Computed values

Task: estimate the r²SCAN result for Ge2MnNi3 (P21/m).
Answer: shear modulus 37 GPa and Young's modulus of elasticity 103 GPa

Task: estimate the r²SCAN result for Nb4Cr2Si5 (Ibam).
Answer: shear modulus 118 GPa, Young's modulus of elasticity 288 GPa, Poisson's coefficient ν 0.22, D_calc 6.42 g/cm3, modulus of hydrostatic compression 172 GPa and A_U 0.08
Experimentally, Nb4Cr2Si5 (Ibam) has a density of 6.41 g/cm³ (Si5V6 type, X-ray density, X-ray diffraction).

Q: What does r²SCAN+rVV10 give for Ba2Se5Ti (P21/c)?
A: The shear modulus is 21.0 GPa, the Young's modulus of elasticity is 53.5 GPa, the Poisson's coefficient ν is 0.27, the D_calc is 5.19 g/cm3, the modulus of hydrostatic compression is 38.8 GPa and the A_U is 0.57.

Task: estimate the PBEsol result for K4S21Sc14 (C2/m).
Answer: shear modulus 29 GPa and Young's modulus of elasticity 73 GPa

Task: estimate the r²SCAN result for InSc2Se (P63/mmc).
Answer: shear modulus 42.6 GPa, Young's modulus of elasticity 107 GPa, Poisson's coefficient ν 0.26, D_calc 5.23 g/cm3, modulus of hydrostatic compression 73.6 GPa and A_U 0.58

Task: estimate the r²SCAN result for N3NbSr3 (P63/m).
Answer: shear modulus 20.0 GPa, Young's modulus of elasticity 54.2 GPa, Poisson's coefficient ν 0.35, D_calc 4.46 g/cm3, modulus of hydrostatic compression 61.1 GPa and A_U 4.9

Task: estimate the r²SCAN result for AsGa2Ti6 (P-62m).
Answer: shear modulus 77.3 GPa, Young's modulus of elasticity 195 GPa, Poisson's coefficient ν 0.26, D_calc 5.67 g/cm3, modulus of hydrostatic compression 135 GPa and A_U 0.20

Q: What does r²SCAN+U+rVV10 give for H4N2O3W (P3221)?
A: The shear modulus is 22.7 GPa, the Young's modulus of elasticity is 56.8 GPa, the Poisson's coefficient ν is 0.25, the D_calc is 5.00 g/cm3, the modulus of hydrostatic compression is 38.1 GPa and the A_U is 1.4.

Task: estimate the r²SCAN result for AlNZr3 (Cmcm).
Answer: shear modulus 97 GPa and Young's modulus of elasticity 239 GPa

Task: estimate the r²SCAN result for Al9Co2Sr (P6/mmm).
Answer: shear modulus 68 GPa and Young's modulus of elasticity 163 GPa

Task: estimate the r²SCAN result for AgHf2N (Cmcm).
Answer: shear modulus 76.5 GPa, Young's modulus of elasticity 198 GPa, Poisson's coefficient ν 0.29, D_calc 12.7 g/cm3, modulus of hydrostatic compression 158 GPa and A_U 1.4

Task: estimate the r²SCAN result for O32OsSc8V7 (C2).
Answer: shear modulus 54 GPa and Young's modulus of elasticity 146 GPa

Q: What does r²SCAN give for Au4HfSc (C2/m)?
A: The shear modulus is 63.7 GPa, the Young's modulus of elasticity is 168 GPa, the Poisson's coefficient ν is 0.32, the D_calc is 15.3 g/cm3, the modulus of hydrostatic compression is 151 GPa and the A_U is 1.2.

Q: What does r²SCAN+U give for CuMgO4V (Cmcm)?
A: The shear modulus is 54 GPa and the Young's modulus of elasticity is 141 GPa.

Q: What does r²SCAN give for KSnPS4 (P21/c)?
A: The shear modulus is 8.0 GPa, the Young's modulus of elasticity is 19.0 GPa, the Poisson's coefficient ν is 0.20, the D_calc is 2.80 g/cm3, the modulus of hydrostatic compression is 9.5 GPa and the A_U is 1.6.
Experiment gives KSnPS4 (phase not stated) a density of 3.011 g/cm³ (single crystal, 100 K, calculated from X-ray cell).

Task: estimate the r²SCAN result for Cr3NRh (Pm-3m).
Answer: shear modulus 100 GPa, Young's modulus of elasticity 249 GPa, Poisson's coefficient ν 0.24, D_calc 7.48 g/cm3, modulus of hydrostatic compression 161 GPa and A_U 0.12